DFT results

Crystal; Space group; Case; Theory; Remark; Result
Ag₂InGaS₄; I4̄, no. 82; at 300 K; r2SCAN; -; "lattice thermal conductivity κ_L in the a direction 0.83 W/(m K); lattice thermal conductivity along the b axis 0.83 W/(m K); c-axis lattice thermal conductivity 0.77 W/(m K)"
NaSr₂AcTe₄; P2/m, no. 10; -; PBEsol; -; heat of formation -1.53 eV/atom
Rb₂MgBr₄; I4/mmm, no. 139; start: r²SCAN; G₀W₀@r²SCAN; -; "minimum direct G0W0 band gap (r2SCAN starting point) 7.07 eV; minimum direct gap minus fundamental gap from G0W0 on top of r2SCAN 0.31 eV"
2-MnP₄; -; -; r2SCAN; -; static dielectric constant κ 21.7
La₄NS₃Cl₃; P6₃mc, no. 186; -; r2SCAN; -; "formation energy relative to the convex hull 0.0 meV per atom; cohesion energy 5.59 eV/atom; density ρ 4.71 g/cc"
MgSeO4; Cmcm; at 300 K; r2SCAN; -; "lattice thermal conductivity along the a axis within a single 100 nm grain 8.0 W/(m K); lattice thermal conductivity κ_L of an individual 100 nm crystallite along the b axis 5.3 W/(m K); intragranular κ_lat along the c axis (grain size 100 nm) 5.7 W/(m K)"
Sm₂O₂Se; P3̄m1, no. 164; at 300 K; r2SCAN; -; "lattice thermal conductivity κ_L in the a direction 15 W/(m K); lattice thermal conductivity along the b axis 15 W/(m K); c-axis lattice thermal conductivity 9.8 W/(m K)"
CaNi₂O₄; P2/c, no. 13; -; r2SCAN; -; computed energy gap 0.37 eV
Li₂Mg₂P₃O₉N; P2₁3, no. 198; Va_N, in equilibrium with the phases into which the crystal would decompose; r²SCAN with HSE06 band edges; -; "E_form at the VBM (q = +3) -5.18 eV; E_form at the VBM (q = +1) -0.39 eV; E_form at the VBM (q = 0) 4.17 eV; E_form at the VBM (q = -1) 8.96 eV; E_form at the VBM (q = -2) 14.91 eV; E_form at the VBM (q = -3) 20.96 eV"
Hf8Ga2C3N3; P-3m1; neutral H interstitial, 48-atom cell, from the pure elements; vdW-DF3-opt2; doubtful: it includes the strain energy of another functional's geometry; E_f -0.06 eV
C₁₃H₂₁Cl₂Ir; P1̄, no. 2; -; r²SCAN+rVV10; -; "minimum C–H interatomic distance 1.09 Å; minimum C–C interatomic distance 1.43 Å; minimum Ir–C interatomic distance 2.11 Å; minimum Ir–Cl interatomic distance 2.40 Å"
Pb₂NpCl₈; C2/m, no. 12; -; r²SCAN+rVV10 shifted to the HSE06 gap; -; "direct absorption onset at α = 1 μm⁻¹ 3.27 eV; computed absorption onset energy minus bandgap 0.12 eV; direct absorption onset at α = 10 μm⁻¹ 4.55 eV; direct absorption coefficient at 589 nm 0.00 per μm; ideal PCE at 0.5 μm absorber thickness (direct transitions only) 1.4 %"
beta-Li₃PO₄; -; N_O, site 4b at 0.21 0.69 0.4; r²SCAN with HSE06 band edges; -; "(0/+) level relative to the valence band maximum 1.51 eV; (0/+) level's depth below the conduction band minimum 6.50 eV; (-/0) level relative to the valence band maximum 3.51 eV; (-/0) level's depth below the conduction band minimum 4.50 eV"
amorphous Zn60Sn40 oxide; -; -; r²SCAN+rVV10; a learned potential made the glass; "harmonic specific heat at 100 K 0.195 J/g·K; harmonic specific heat at 150 K 0.281 J/g·K; harmonic specific heat at 200 K 0.347 J/g·K; harmonic specific heat at 250 K 0.395 J/g·K; harmonic specific heat at 300 K 0.429 J/g·K; harmonic specific heat at 400 K 0.473 J/g·K"
Mg₂NiRhP₂; Ibam, no. 72; -; r2SCAN; -; heat of formation -0.66 eV/atom
I4/mmm Pr₂O₂Te(103) on P3̄m1 BaMg₂As₂(0001); -; -; r²SCAN+rVV10 with HSE06 band edges; 4f levels left out; "valence band offset of the film with respect to the substrate -0.43 eV; conduction band offset of the film with respect to the substrate 0.24 eV"
PdCu2Te6; P-31m; +1.5% biaxial strain in the (0001) plane; SCAN; -; density of states within about 0.2 eV of the Fermi energy 0.510 states/eV per atom
Cs2RbInO3; C2/m; -; r²SCAN+rVV10; -; computed E_g^dir 2.58 eV
popovite (Cu₅O₂(AsO₄)₂); -; at 300 K; r2SCAN; -; "lattice thermal conductivity along the a axis within a single 100 nm grain 2.4 W/(m K); lattice thermal conductivity κ_L of an individual 100 nm crystallite along the b axis 1.9 W/(m K); intragranular κ_lat along the c axis (grain size 100 nm) 1.8 W/(m K)"
Ba₂Zn₃Ag; R3̄m, no. 166; -; N12; -; density of states within about 0.2 eV of the Fermi energy 0.884 states/eV per atom
Ca3Pd5Ga2; P4/mbm; -; r2SCAN; -; "Drude plasma energy ħΩ_p 4.62 eV; Fermi velocity v_F (rms) 7.37 ×10⁵ m/s; ρ_0λ product 17.9 ×10⁻¹⁶ Ω m²; smallest principal plasma frequency 3.05 eV; largest intraband plasma frequency 6.74 eV; best-axis ρλ 9.09 ×10⁻¹⁶ Ω m²"
C2/c Pd5B2(100) on I4/mcm Mo2B(101); -; -; r²SCAN+rVV10; -; "work of separation per unit area 3.89 J/m2; shortest nearest-neighbor distance across the interface 2.26 Å; ΔΦ (film relative to the substrate) 0.303 eV"
Hg₂SnSe₄; I4̄, no. 82; -; r²SCAN+rVV10 and r²SCAN; signs depend on the cell's orientation; "piezoelectric charge coefficient d14 19.6 pC/N; piezoelectric charge coefficient d15 0.0 pC/N; piezoelectric charge coefficient d31 -4.4 pC/N; piezoelectric charge coefficient d36 15.6 pC/N"
PdGeSb2S6; C2/m; -; r²SCAN+rVV10; -; "density ρ 4.41 g/cc; energy relative to competing phases 31 meV per atom; cohesion energy 3.60 eV/atom"
LaRhGe₂ (001); Cmcm, no. 63; 4.3 Å film; PET-MAD-S 1.6 (machine-learned potential); -; surface energy σ 1.10 J/m2
In₅AsSb₄; R3̄m, no. 166; -; PET-MAD-S 1.6 (machine-learned potential); without LO-TO splitting; top zone-centre optical mode 120 1/cm
Zr₁₂PdZn₃; P4/mmm, no. 123; -; r2SCAN; -; "occupation n_4d per Zr atom 3.2; centre of gravity of the occupied Zr 4d states with respect to the Fermi energy -1.32 eV; occupation n_4d per Pd atom 9.2; centre of gravity of the occupied Pd 4d states with respect to the Fermi energy -3.21 eV; occupation n_3d per Zn atom 9.9; centre of gravity of the occupied Zn 3d states with respect to the Fermi energy -6.71 eV"
RbCu₄Se₃; P4/mmm, no. 123; -; r2SCAN; -; "minimum Cu–Se interatomic distance 2.41 Å; minimum Rb–Se interatomic distance 3.53 Å"
Fm-3m SrO(100) on P42/nmc HfO2(101), fit 4; -; -; r²SCAN+rVV10 with HSE06 band edges; -; "valence band offset of the film with respect to the substrate 2.01 eV; conduction band offset of the film with respect to the substrate 0.475 eV"
RbCr₂PaO₈; C2/m, no. 12; -; r2SCAN; -; "site-projected magnetic moment of Cr 0.70 μB; site-projected magnetic moment of Pa 0.08 μB"
melt-quenched amorphous Fe–P (78 at.% Fe and 22 at.% P); -; -; r2SCAN; "a learned potential made the glass; this method failed its lab check"; lattice component of the thermal conductivity at 300 K 0.88 W/(m K)
GaMo₄Se₈; Imm2, no. 44; -; r2SCAN; -; "opposite-spin valence band edge below the VBM 0.14 eV; opposite-spin CBM relative to the overall CBM 0.79 eV"